Simulation summary

compound & symmetry & functional & remark & formation enthalpy [eV atom⁻¹] \\
\hline
Fe13O20 & P21/c & r2SCAN meta-GGA & - & -1.65 \\
BaFe12O19 & P63/mmc & MS2 & - & -1.51 \\
monoclinic TlZnInI$_{2}$Br$_{4}$ & C2, monoclinic & rev-vdW-DF2 & - & -0.98 \\
tetragonal NiIn$_{5}$ & I4/mcm, tetragonal & DFT-LDA & doubtful: it includes the strain energy of another functional's geometry & -0.04 \\
monoclinic Li$_{2}$ZnSnSe$_{4}$ & Pc, monoclinic & vdW-DF2 & - & -0.88 \\
cubic YScF$_{6}$ & Fm$\bar{3}$m, cubic & SevenNet-0 (machine-learned potential) & - & -4.01 \\
rhombohedral LiCa$_{3}$PtO$_{6}$ & R$\bar{3}$c, rhombohedral & r2SCAN meta-GGA & - & -2.30 \\
monoclinic RbHfSe₂F & No. 11 & r2SCAN+rVV10 & - & -2.25 \\
orthorhombic Ir$_{6}$Zn$_{3}$Al$_{2}$Ga & Cmmm, orthorhombic & r2SCAN meta-GGA & - & -0.58 \\
trigonal BaInVF$_{6}$ & P3m1, trigonal & r2SCAN+U & - & -3.24 \\
trigonal Ba$_{9}$In$_{3}$N$_{2}$ & P$\bar{3}$m1, trigonal & r2SCAN meta-GGA & - & -0.54 \\
trigonal Pb$_{5}$Bi$_{2}$S$_{8}$ & P$\bar{3}$m1, trigonal & r2SCAN+rVV10 & - & -0.58 \\
rhombohedral La$_{2}$Pd$_{6}$P & R$\bar{3}$m, rhombohedral & rev-vdW-DF2 & doubtful: it includes the strain energy of another functional's geometry & -0.86 \\
orthorhombic La$_{2}$YBiO$_{4}$Te$_{2}$ & Amm2, orthorhombic & SevenNet-l3i5 (machine-learned potential) & - & -2.47 \\
trigonal YMgRh$_{2}$Si$_{2}$ & P$\bar{3}$m1, trigonal & r2SCAN meta-GGA & - & -0.92 \\
rhombohedral TiTaMo$_{2}$O$_{6}$ & R3, rhombohedral & SOGGA & doubtful: it includes the strain energy of another functional's geometry & -2.11 \\